Within HSE06, Sn2Ta (space group I4/mcm) is found to have a volume of the conventional unit cell of 265.6 Å³, a number of atoms in the cell of 12 and a volume per atom of 22.13 Å³.
PbSnSeTe (space group Pmm2) was studied in PBE, where its volume of the conventional unit cell equals 129.9 Å³ and its number of formula units Z equals 1.
Al2LiB6 (space group P6/mmm) was studied in AM05, where its volume of the conventional unit cell (9 atoms) equals 74.27 Å³ and its volume per atom equals 8.252 Å³.
Ti6ON (space group P-31c) was studied in r²SCAN, where its volume of the conventional unit cell (Z = 2) equals 218.7 Å³.